First-principles data

Crystal & Space group & System & Method & Remark & Result \\
\hline
LaScO3 & I4/mcm & - & r2SCAN & - & electron density of states mass 0.86 m_e; effective density of conduction states at 300 K 2e+19 per cm³; distance to the next conduction band 0.76 eV; hole mass 1.1 m_e; hole density of states mass 1.4 m_e; effective density of valence states at 300 K 4.3e+19 per cm³ \\
FeCo$_5$ & P-62m, No. 189 & - & PBEsol & - & density 9.234 g/cm³; mean distance to the nearest neighbour 2.452 Å; lattice constant a 4.260 Å; lattice constant c 4.010 Å; mean distance from Co to its 12 nearest neighbours 2.458 Å; mean distance from Fe to its 12 nearest neighbours 2.462 Å \\
ZrCuAl & Imma, No. 74 & uniaxial strain ∥ [010]: +1.5% & PET-OMAD-S (machine-learned potential) & - & volume 16 Å³ per atom \\
ScTi$_2$O$_5$ & Cc, No. 9 & - & GW (G0W0@HSE06) & - & calculated least direct gap 1.76 eV; calculated band gap with spin-orbit coupling 1.71 eV; distance between the two spins' valence tops 3.77 eV; distance between the two spins' conduction bottoms 0.00 eV; quasiparticle weight at valence top 0.71; quasiparticle weight at conduction bottom 0.74 \\
Ca2SiS4 & Ama2 & - & r2SCAN shifted to the HSE06 gap & - & refractive index at 589 nm (along a) 2.25; refractive index at 589 nm (along b) 2.23; refractive index at 589 nm (along c) 2.27 \\
LaScGa$_2$ & Fm-3m, No. 225 & neutral hydrogen interstitial, relative to the pure elements, supercell of 32 atoms & r2SCAN+D3(BJ)+SOC & doubtful: it includes the strain energy of another functional's geometry & formation energy 0.1 eV \\
LaIrCuSi2 & I-4m2 & - & r2SCAN & - & wavelength (dip in reflectance) 480 nm; reflectance (dip in reflectance) 36 % \\
HfNiSi$_4$ & R-3m, No. 166 & cell parameters taken from TiNiSi$_4$ & WC & doubtful: the average over energy may be far from the value at the Fermi level itself, and can even change the other way & density of states within about 0.2 eV of the Fermi level 0.300 states/eV per atom \\
Rb$_2$CaH$_4$ & I4/mmm, No. 139 & - & HSE06 & - & mean electron effective mass 0.74 electron masses \\
Rh(111) in contact with LaInO$_3$(100) (orthorhombic perovskite type) & - & - & r2SCAN+rVV10 & - & spacing 1.64 Å \\
Mg$_2$VPt$_9$ & P4/mmm, No. 123 & - & r2SCAN with spin–orbit coupling & - & orbital moments (spins along c, V) 0.041 μB; orbital moments (spins along a, V) 0.062 μB \\
cubic scandium nitride & - & scandium-site aluminum, at the allowed chemical potentials that minimize its formation energy & r2SCAN with HSE06 band edges & - & formation energy with Fermi level in mid gap 1.28 eV \\